Compound & Space group & Method & Magnetic polarization J [T] & Spin polarization at EF [%] & experiment \\
\hline
Co4Fe & I4/mmm & DFT-r2SCAN & 2.20 & -67 & Fe0.2Co0.8 (alloy): saturation moment per atom = 1.95 μB \\